{"formula": "Sr3BiO6", "sg": "R-3", "xc": "HSE06 hybrid DFT", "theoretical band gap in one spin channel [eV]": 3.83}
{"formula": "Sr2MgNbO6", "sg": "Fm-3m", "xc": "HSE06 hybrid DFT", "theoretical band gap in one spin channel [eV]": 5.47}
{"formula": "LiCaCd2F8", "sg": "Pmmm", "xc": "HSE06 hybrid DFT", "theoretical band gap in one spin channel [eV]": 6.73}
{"formula": "A-site-ordered perovskite Cu3Mn4ThO12", "xc": "HSE06 hybrid DFT", "theoretical band gap in one spin channel [eV]": 3.63}
{"formula": "MgPtAsO6", "sg": "P-31c", "xc": "HSE06 hybrid DFT", "theoretical band gap in one spin channel [eV]": 4.53}
{"formula": "PuCm2O6", "sg": "P-3m1", "xc": "HSE06 hybrid DFT", "theoretical band gap in one spin channel [eV]": 4.66}
{"formula": "CaCu3Co4O12", "sg": "Im-3", "xc": "HSE06 hybrid DFT", "theoretical band gap in one spin channel [eV]": 1.82}
{"formula": "cubic perovskite SrFeO3", "sg": "Pm-3m", "xc": "HSE06 hybrid DFT", "theoretical band gap in one spin channel [eV]": 1.85}